* Ti-Mn-Co-Sn compound Ti2Mn2CoSn in P-3m1: r2SCAN magnetic moment per formula unit 5.13 μB
* Ca2N in R-3m: rev-vdW-DF2 magnetic moment per formula unit 0.00 μB
* barium magnesium germanide (BaMgGe) in P4/nmm: r2SCAN magnetic moment per formula unit 0.00 μB
* (ClO2)ClO4 in Cc: r²SCAN+D4 magnetic moment per formula unit 0.00 μB
* Sr-Cu-Zn compound SrCuZn in Pnma: r2SCAN magnetic moment per formula unit 0.00 μB
* BaSr2Br5Cl in Pm: HSE06 magnetic moment per formula unit 0.00 μB
* strontium titanium cobalt oxide (Sr2TiCoO6) in P4/mmm: PBEsol magnetic moment per formula unit 1.65 μB
* NiCr3O6 in R3: r²SCAN+U magnetic moment per formula unit 0.00 μB
* Ga3S4 in Fd-3m: r2SCAN magnetic moment per formula unit 0.00 μB
* cobalt silicide (Co3Si) in I4/mcm: PBEsol magnetic moment per formula unit 1.70 μB
* IrCrO4 in Cmmm: HSE06 (remark: doubtful) magnetic moment per formula unit 1.00 μB
* PdAl3 in Cmcm: r2SCAN magnetic moment per formula unit 0.00 μB
* HgGaAlGeAs4 in P-421m: r2SCAN magnetic moment per formula unit 0.00 μB
* titanium sulfide (Ti11S2) in C2/m: r2SCAN magnetic moment per formula unit 0.00 μB
* cubic KClO4 in F-43m: r2SCAN magnetic moment per formula unit 0.00 μB
* BiScSe3 in P21/m: r²SCAN+rVV10 magnetic moment per formula unit 0.00 μB
* lithium titanium fluoride (Li4TiF7) in Imm2: r²SCAN+U (remark: the magnetic order is undecided) magnetic moment per formula unit 1.00 μB
* SrMn15TeS15 in Cm: HSE06 magnetic moment per formula unit 5.00 μB
* strontium gallium nitride (Sr3GaN3) in P63/m: r2SCAN magnetic moment per formula unit 0.00 μB
* potassium iron zinc oxide (K2Fe4Zn2O7) in P42/mnm: r2SCAN magnetic moment per formula unit 0.00 μB
* rubidium lithium manganese hydride (Rb2LiMnH6) in P-3m1: HSE06 magnetic moment per formula unit 2.0 μB
* lead gallium oxide (PbGa4O7) in C2/c: r2SCAN magnetic moment per formula unit 0.00 μB
* Sr4Be2Al6O3(BO3)8 in R32: PBE0 magnetic moment per formula unit 0.00 μB
* Co7Ni in Pmm2: LDA (remark: another spin order may be lower) magnetic moment per formula unit 11.64 μB